Simulation summary

According to BLYP, filled skutterudite Ru₄LaP₁₂ has a cell volume V (34 atoms) of 564.7 Å³.

According to r2SCAN, monoclinic Zr₃₂N₄₃ in C2/m has a cell volume V of 2043 Å³ and a number of formula units Z of 2.

At the r2SCAN+rVV10 level, triclinic ZnAg₂GeTeS₃ in P1 shows a unit cell volume of 183.5 Å³ and a number of atoms in the cell of 8.

According to r2SCAN, orthorhombic SrLiGe₂ in Pnma has a unit-cell volume of 368.5 Å³, a number of atoms in the cell of 16 and a volume per atom of 23.03 Å³.

At the PET-OMat-S (machine-learned potential) level, cubic AlZnCuNi in F-43m shows a unit cell volume (16 atoms) of 199.9 Å³.

At the r2SCAN level, LaTiO2N in P-3m1 shows a unit cell volume of 184.7 Å³, a number of atoms in the cell of 15 and a volume per atom of 12.31 Å³.

According to r2SCAN+U, orthorhombic Ni₈Bi₈O₂₃ in Pmc2₁ has a unit-cell volume (Z = 2) of 990.6 Å³ and a volume per atom of 12.70 Å³.

At the HSE06 level, tetragonal Ti₂Sc₂LiN₅ in P4₂/n shows a volume of the unit cell of 402.8 Å³, a number of atoms in the cell of 40 and a volume per atom of 10.07 Å³.

According to AM05, cubic CdAu₂Y in Fm-3m has a cell volume (16 atoms) of 319.2 Å³ and a volume per atom of 19.95 Å³.

According to PBEsol, trigonal Rh₄Fe₂Ti₂LiGe₃ in P-3m1 has a cell volume of 152.6 Å³ and a number of formula units Z of 1.

At the HSE06 level, rhombohedral SnPbAgNaCl₆ in R3 shows a unit cell volume (hexagonal axes, Z = 3) of 874.3 Å³ and a volume per atom of 29.14 Å³.

At the LDA level, rhombohedral ScGe₃BiTe₆ in R3m shows a unit cell volume (hexagonal axes) of 933.6 Å³ and a number of formula units Z of 3.